Computed values

According to hybrid DFT (HSE06), La3Re2O10 [C2/m] has a theoretical minimum direct band gap of 1.42 eV.
At the r2SCAN+U level, CaMnF6 [C2/m] (remark: has imaginary modes) shows a softest phonon mode frequency (negative if unstable) of -38 1/cm, a highest lattice vibrational frequency of 710 1/cm and a highest LO phonon frequency at Γ of 707 1/cm.
At the DFT (r2SCAN) level, Pt4Cu3 [R3] shows a lowest optical phonon frequency at Γ (imaginary shown as negative) of 89.80 1/cm.
At the DFT (r2SCAN) level, zinc-blende Ge0.5Si0.5 shows an average linear coefficient of thermal expansion (CTE) at 100 K of 1.0 10⁻⁶/K, an average linear coefficient of thermal expansion (CTE) at 200 K of 3.4 10⁻⁶/K, an average linear coefficient of thermal expansion (CTE) at 300 K of 4.5 10⁻⁶/K, an average linear coefficient of thermal expansion (CTE) at 400 K of 5.0 10⁻⁶/K, an average linear coefficient of thermal expansion (CTE) at 500 K of 5.3 10⁻⁶/K and an average linear coefficient of thermal expansion (CTE) at 700 K of 5.5 10⁻⁶/K.
According to r2SCAN+rVV10 with HSE06 band edges, a film of R-3m RbTmO2(10-14) on P63/mmc MoSe2(0001), coincidence cell 2 (remark: 4f levels left out) has a valence band offset (RbTmO2 relative to MoSe2) of -0.119 eV and a conduction band offset (RbTmO2 relative to MoSe2) of 3.60 eV.
According to DFT (r2SCAN), O8 S2 Tl1 Y1 [P-3m1] has an average QTAIM charge of Tl of 0.90 e, an average QTAIM charge of Y of 2.39 e, an average QTAIM charge of S of 4.13 e and an average QTAIM charge of O of -1.44 e.
At the r2SCAN with HSE06 band edges level, N(O) in Ba1 O3 Zr1 [R-3c] (remark: further charges may be stable) shows a ZPL position for electron capture by a center of charge 0 of 2.77 eV, a reorganisation energy λ for electron capture by a centre of charge 0 of 1.08 eV, a mean energy of the phonons coupled to electron capture by a center of charge 0 of 53 meV, a S (Huang–Rhys, lower bound) for e⁻ capture at q = 0 of 20.5, a classical electron capture barrier ΔEb (initial charge 0) of 0.66 eV and a free-to-bound emission peak (radiative electron capture, initial q = 0) of 1.69 eV.
At the DFT (r2SCAN) level, In3 Ir2 Ti1 Zr2 [Amm2] shows a maximum ρλ over the transport axes of 71.2 ×10⁻¹⁶ Ω m².
At the r2SCAN+rVV10 level, Ce1 Cl6 Mg1 [C2/m] shows a distance to the convex hull of 53 meV per atom, a cohesive energy Ec of 3.97 eV per atom and a density of 2.96 g/cm3.
According to HSE06+D3(BJ), S2 V1 [P63/mmc] has a lowest optical phonon frequency at Γ (imaginary shown as negative) of 36.39 1/cm.
According to DFT (r2SCAN), the Ba1 O3 Sn2(010) surface [C2/c] (terminated by 2 Sn, with 2 O beneath, from the bulk band edges) has a surface electron affinity χ of 2.45 eV.
At the DFT (r2SCAN) level, Au3 P1 Sr2 [Fmmm] shows an ε2 at 3 eV excluding the intraband (Drude) term of 6.5 and an ε2 at 5 eV excluding the intraband (Drude) term of 5.1.
At the DFT (r2SCAN) level, As1 N2 S1 Zr4 [P-6m2] (remark: metallic, and in good metals electrons carry most of the heat) shows an electronic thermal conductivity LσT at 300 K (Wiedemann–Franz) of 19 W/(m·K), a Pugh's ratio B/G of 1.76, a longitudinal wave speed cL of 6.82 km/s, a shear wave velocity of 3.88 km/s, an average sound speed v_avg of 4.31 km/s, a Debye characteristic temperature of 516 K and a lower limit of lattice thermal conductivity of 1.3 W/(m·K).
According to DFT (r2SCAN), As2 Cr1 Rh1 [Pmn21] has a total magnetic moment per atom of 0.65 μ_B/atom.
At the r2SCAN+rVV10 level, Ca6SbSe4 [Cmcm] shows an average QTAIM charge of Ca of 1.42 e, an average QTAIM charge of Sb of -2.10 e and an average QTAIM charge of Se of -1.53 e.
At the DFT (r2SCAN) level, Na2 O6 Rb3 Re1 [C2/m] shows an electron effective mass of 2.30 m0.
At the PET-MAD-S 1.6 (machine-learned potential) level, Al1 Ti2 [P63/mmc] (remark: without LO-TO splitting) shows a highest Γ-point phonon frequency of 356 1/cm.
According to DFT (r2SCAN), Cd1 S1 Sn1 Te1 [Pmm2] has a DOS near EF (about ±0.2 eV) of 0.051 states/eV per atom.
At the DFT (r2SCAN) level, Ba1 Ni2 Si2 [Cmcm] shows an average self-force constant of Ba of 60 N/m, an average self-force constant of Ni of 159 N/m and an average self-force constant of Si of 169 N/m.
According to DFT (r2SCAN), Li2 O4 Si1 Sr1 [P3121] has a powder SHG coefficient of 0.12 pm/V, a largest nonlinear optical coefficient d with fundamental and second harmonic polarised in the same direction of 0.17 pm/V and a nonlinear optical Miller delta δM of 0.019 pm/V.
According to hybrid DFT (HSE06), Fe1 Zn1 [Pm-3m] has a theoretical VBM–CBM gap of 0.00 eV.
At the DFT (r2SCAN) level, K2Sc12Ge3PS11 [C2] shows a total magnetic moment per atom of 0.00 μ_B/atom.
According to r2SCAN+D3, non-crystalline Se-Si-Sb (16 at.% Si and 8 at.% Sb, balance Se) (remark: a learned potential made the glass; the network and its density may be an artifact of the potential) has an energy of formation of -0.199 eV per atom.
According to r2SCAN+rVV10, Be1 H1 N1 [P4/nmm] has a shortest N–H distance of 1.01 Å and a shortest Be–N distance of 1.73 Å.